[r2SCAN with HSE06 band edges] ZnAu2F8 (P21/c, monoclinic) (remark: only lower bounds): depth of the n-type pinning level below EC = 0.10 eV
[r2SCAN with HSE06 band edges] Bi2CuSbO6 (P21/c, monoclinic): depth of the n-type pinning level below EC = 1.93 eV